FePt2Ni in Pmmm; optB88-vdW; volume of the unit cell (4 atoms) 54.82 Å³
discandium carbide in P6_3/mmc; MS-B86bl; volume of the unit cell 111.0 Å³; number of atoms in the cell 6
PtCr2O8 in C2/m; r2SCAN+rVV10; unit cell volume 275.9 Å³; number of atoms in the cell 22
MnCr3S6 in R3; r2SCAN; unit cell volume (hexagonal axes, 30 atoms) 520.8 Å³
Cu5Ga in Cmmm; r2SCAN+D3(BJ)-ATM; unit cell volume 141.5 Å³; number of formula units Z 2; volume per atom 11.79 Å³
TiPdGeSi in Pmn2_1; optPBE-vdW; unit cell volume (8 atoms) 132.0 Å³; volume per atom 16.50 Å³
PdAl in P213; r2SCAN; volume of the conventional unit cell (Z = 4) 115.1 Å³
ordered TiSi0.5Ge0.5 in Pmmm; PBEsol; conventional cell volume (4 atoms) 59.38 Å³; volume per atom 14.85 Å³
PuAl3 in Pm-3m; PBEsol (remark: not the ground state); unit cell volume (Z = 1) 75.42 Å³; volume per atom 18.85 Å³
ZnHgCd2Te4 in C2; PBEsol; unit cell volume 521.6 Å³; number of formula units Z 2
Ba2Pd6ZnGe in C2/m; r2SCAN; volume of the conventional unit cell 434.2 Å³; number of formula units Z 2; volume per atom 21.71 Å³
PdRuIr2Te8 in P21/m; r2SCAN+rVV10; cell volume 579.1 Å³; number of atoms in the cell 24